First-principles data

We ran r2SCAN on LaY₃Hf₂Ta₂N₁₀ in P1, triclinic and found that its unit cell volume (Z = 1) is 237.4 Å³.
When Ag₄PdSn in C2, monoclinic is calculated with r2SCAN, the conventional cell volume (Z = 2) is 211.6 Å³.
We ran PET-MAD-S 1.6+D3(BJ) (machine-learned potential) on 2H-SnS2 in P-3m1 and found that its unit cell volume (Z = 1) is 68.65 Å³.
When HfCu₂Si₂ in I4/mmm, tetragonal is calculated with PBEsol, the unit cell volume (10 atoms) is 138.6 Å³.
We ran PET-MAD-S 1.6 (machine-learned potential) on CsKH₂F₄ in I422, tetragonal and found that its unit cell volume (16 atoms) is 258.7 Å³.
When Cd₅Te₄S in R3m, rhombohedral is calculated with HSE06+D3, the cell volume (hexagonal axes, 30 atoms) is 947.7 Å³.
We ran PBEsol on VRe in R-3m and found that its conventional cell volume (hexagonal axes, Z = 3) is 84.17 Å³.
When K₂EuSiSe₅ in P2₁/c, monoclinic is calculated with PBE+D3, the volume of the unit cell is 988.2 Å³, the number of formula units Z is 4 and the volume per atom is 27.45 Å³.
We ran PBEsol on Pt₂Al₃ in I4/mmm, tetragonal and found that its unit cell volume (Z = 2) is 146.6 Å³.
When C8H4FNO2 in P21/c is calculated with r2SCAN+rVV10, the volume of the unit cell is 647.7 Å³ and the number of atoms in the cell is 64.
We ran MACE-MPA-0 (machine-learned potential) on Ni₂PCl in P3m1, trigonal (remark: doubtful: it relaxed to a cell whose proportions differ from the given one's by over 8%) and found that its conventional cell volume (4 atoms) is 67.43 Å³.
We ran OFR2 on CuAuIn in Imma, orthorhombic and found that its conventional cell volume (12 atoms) is 225.1 Å³.
When Hg₂Cd₂S₃Se in P3m1, trigonal is calculated with LDA, the conventional cell volume (8 atoms) is 203.2 Å³.
We ran PBEsol on Mo₃InO₉ in P6mm, hexagonal and found that its cell volume V is 182.7 Å³ and its number of atoms in the cell is 13.
When Ba₄CaCrSi₈B₄O₂₈ in Fmm2, orthorhombic is calculated with PBE0, the unit cell volume (Z = 4) is 2442 Å³ and the volume per atom is 13.27 Å³.
When Fe₇Co in P6̄m2, hexagonal is calculated with MACE-MPA-0 (machine-learned potential), the unit-cell volume is 88.55 Å³ and the number of formula units Z is 1.
When Ti₂O₃(OH)₂·2H₂O in C2/m, monoclinic is calculated with r2SCAN, the cell volume (Z = 6) is 801.0 Å³.
We ran r2SCAN+rVV10 on ZnIn₃SnN₅ in P2₁, monoclinic and found that its cell volume V is 584.0 Å³, its number of atoms in the cell is 40 and its volume per atom is 14.60 Å³.
We ran PBE+D3(BJ) on HgPbSeTe in R3m, rhombohedral and found that its cell volume V (hexagonal axes, 12 atoms) is 455.9 Å³.
When RbO₄Cl in P4₂/nmc, tetragonal is calculated with MACE-MPA-0 (machine-learned potential), the unit cell volume (12 atoms) is 225.4 Å³ and the volume per atom is 18.79 Å³.
We ran OFR2 on InGeP in P6₃mc, hexagonal and found that its unit cell volume (6 atoms) is 128.4 Å³.
When ScZnGa₂ in P4/mmm, tetragonal is calculated with LDA, the unit cell volume is 62.20 Å³, the number of atoms in the cell is 4 and the volume per atom is 15.55 Å³.
We ran LDA on Y₄Ga₃AlN₈ in Pm, monoclinic and found that its unit cell volume is 228.3 Å³ and its number of formula units Z is 1.
We ran r2SCAN+D3(BJ) on C₅BCl₂MnO₅ in Fdd2, orthorhombic and found that its unit cell volume (112 atoms) is 1861 Å³ and its volume per atom is 16.61 Å³.